First-principles data

| formula | space group | functional | remark | net moment [μB/formula unit] |
|---|---|---|---|---|
| CuVS2 | P-3m1 | GGA-PBE | not the ground state | 1.97 |
| calcium tantalum oxynitride | #33 | r²SCAN+rVV10 | - | 0.00 |
| HfRhBi | F-43m | GGA-PBE | - | 0.00 |
| Ga3Te2 | #194 | r²SCAN+rVV10 | - | 0.00 |
| Cu3Ga | P63/mmc | r2SCAN meta-GGA | - | 0.00 |
| HfSeS2 | #6 | HSE06+D3 | - | 0.00 |
| Cr4B | #186 | r2SCAN meta-GGA | - | 0.00 |
| Ti3NbSn2B4 | #187 | GGA-PBE | - | 0.00 |
| B37N35 | Pm | r²SCANh | - | 0.00 |
| Na4B2O5 | C2/c | HSE06 hybrid DFT | - | 0.00 |
| TiVZn4 | #123 | r2SCAN meta-GGA | - | 0.00 |
| Sr2FeIr4Ge3 | #115 | MGGAC | another spin order may be lower | 3.62 |
| YCo2Ga2B | #123 | r2SCAN meta-GGA | - | 1.71 |
| Li3Mn14Ag | #8 | GGA-PBE | another spin order may be lower | 8.05 |
| VZnBr4 | #12 | rVV10 | not the ground state | 3.0 |
| LiZr2RhIn2 | #123 | GGA-PBEsol | - | 0.00 |